DFT results

With DFT-r2SCAN, we obtain for CuCdO2 (space group #141) a net magnetic moment of 0.00 μB/formula unit. Calculations on BaCoN3 (space group C2/m) with DFT-r2SCAN yield a total magnetic moment of 0.00 μB per formula unit. Calculations on Li3AlF6 (lithium aluminum hexafluoride) (space group #146) with r²SCAN0 yield a total spin moment of 0.00 μB/formula unit. With HISS, we obtain for CdCrRh4Ga2 (space group #123) a net magnetic moment of 0.00 μB per formula unit. Calculations on SrPbSnI6 (space group #160) with rev-vdW-DF2 yield a total spin moment per formula unit of 0.00 μB. With DFT-r2SCAN, we obtain for IrAg53Au6Zn20 (space group #160) a magnetic moment of 0.00 μB per formula unit. Calculations on KLi3Fe(C2O4)3 (space group #15) with r²SCAN+U yield a net magnetic moment of 4.00 μB per formula unit. Calculations on MnGaAl2 (space group #136) with DFT-r2SCAN yield a net moment per formula unit of 0.00 μB. Calculations on MgInBr3 (space group #148) with r²SCAN+rVV10 yield a net magnetic moment of 0.00 μB per formula unit. Calculations on Rb2O2 (dirubidium peroxide) (space group #189) with r²SCAN+rVV10 yield a total magnetization per formula unit of 0.00 Bohr magnetons. Calculations on GdSiBO5 (space group #144) with DFT-r2SCAN (remark: the magnetic order is undecided) yield a total spin moment per formula unit of 7.00 μB. Calculations on D022 VPt3 (space group I4/mmm) with r²SCANh (remark: in its own antiferromagnetic order) yield a total magnetic moment of 0.00 μB per formula unit. With optB88-vdW, we obtain for NaLaRu2O6 (space group #123) (remark: another spin order may be lower) a total magnetic moment of 0.72 μB/formula unit. Calculations on LiNbO3-type FeInO3 with DFT-r2SCAN yield a magnetic moment per formula unit of 0.00 μB. Calculations on Na2TiVO5 (space group #36) with r²SCAN+U yield a total magnetic moment of 1.00 μB per formula unit. Calculations on Fe3CoNi2Zn2N2 (space group #69) with DFT-HSE06 (remark: another spin order may be lower) yield a net moment per formula unit of 9.61 μB. Calculations on TiCoNiAl (space group F-43m) with DFT-HSE06 (remark: doubtful) yield a total magnetization per formula unit of 2.0 Bohr magnetons. Calculations on InGe3P (space group #44) with r²SCAN+rVV10 yield a total magnetization per formula unit of 0.00 Bohr magnetons. Calculations on Cr2Ni3O8 (space group Cmce) with DFT-r2SCAN (remark: another spin order may be lower) yield a total spin moment of 6.36 μB/formula unit. Calculations on MnCrF7 (space group #5) with r²SCAN+U+rVV10 (remark: the magnetic order is undecided) yield a total spin moment per formula unit of 6.00 μB. With vdW-DF3-opt2, we obtain for GdPt2 (space group #227) (remark: in its own antiferromagnetic order) a net magnetic moment of 0.00 μB/formula unit. Calculations on Li4CuOsO6 (space group C2) with DFT-r2SCAN yield a magnetic moment of 1.00 μB/formula unit. With DFT-r2SCAN, we obtain for Na5Hg2 (space group #15) a total magnetic moment per formula unit of 0.00 μB. With DFT-PBEsol, we obtain for YTcSi (space group P4/nmm) a magnetic moment of 0.00 μB per formula unit.